formula & symmetry & functional & result \\
\hline
RhCu5 & P4/mmm & r²SCAN & conventional cell volume 71.49 Å³; number of atoms in the cell 6 \\
K2PtI4 & P4/mmm & r2SCAN+rVV10 & conventional cell volume 283.4 Å³; number of formula units Z 1 \\
MgMnCrSe3 & Cm & r2SCAN+rVV10 & conventional cell volume (Z = 2) 237.2 Å³ \\
α-RbAlF4 & P4/mbm & PBE & conventional cell volume 175.6 Å³; number of formula units Z 2; volume per atom 14.63 Å³ \\
Cs3SbTe3 & R3m & PBEsol & conventional cell volume (hexagonal axes, 21 atoms) 951.4 Å³; volume per atom 45.30 Å³ \\
Sr3AlWN5 & P21 & r²SCAN & conventional cell volume (20 atoms) 333.4 Å³; volume per atom 16.67 Å³ \\
Na2TeO3 & P31 & PBE & conventional cell volume (18 atoms) 282.8 Å³; volume per atom 15.71 Å³ \\
ZrTi2N3 & I4/mmm & PBE & conventional cell volume (12 atoms) 127.0 Å³ \\